* zirconium(10-10)/calcium peroxide (001) interface: r2SCAN+rVV10 shortest film–substrate distance 1.92 Å, interface dipole potential -1.50 eV
* Fm-3m Au(110) on R-3c GaF3(10-14): r2SCAN+rVV10 shortest film–substrate distance 2.42 Å, interface dipole potential -2.76 eV
* tantalum monoboride (111)/Ge$_2$As$_2$Te$_5$(0001) interface: r2SCAN+rVV10 shortest film–substrate distance 2.33 Å, interface dipole potential 0.11 eV
* cubic carbon(100)/calcium zirconate (010) interface: r2SCAN+rVV10 shortest film–substrate distance 1.29 Å